1. Li2(BH4)(NH2) (R-3): r²SCAN vibrational entropy (50 K) 6 J/(mol K), vibrational entropy (100 K) 24 J/(mol K), vibrational entropy (200 K) 70 J/(mol K), vibrational entropy (298 K) 113 J/(mol K), vibrational entropy (600 K) 214 J/(mol K), vibrational entropy (1000 K) 308 J/(mol K)
2. MgCd$_{2}$C$_{3}$N$_{6}$ (C2/m): PET-OMAD-S (machine-learned potential) mean linear thermal expansion coefficient at 300 K 10.13 10⁻⁶/K, mean Grüneisen parameter at 300 K 1.135, heat capacity at constant pressure at 300 K 209.3 J/(mol K), entropy at 298.15 K 231.7 J/(mol K)
3. Ta2MoFe (Fm-3m): PBEsol+DMFT electronic heat capacity coefficient γ 4.668 mJ/(mol K²)
4. BaCa2Sb2 (P-3m1): PET-OMAD-S (machine-learned potential) lowest optical phonon at the zone centre (negative if imaginary) 70.58 cm⁻¹, mean linear thermal expansion coefficient at 300 K 11.52 10⁻⁶/K, thermal expansion coefficient across the c axis at 300 K 13.99 10⁻⁶/K, thermal expansion coefficient along the c axis at 300 K 6.581 10⁻⁶/K, mean Grüneisen parameter at 300 K 0.982, heat capacity at constant pressure at 300 K 122.35 J/(mol K)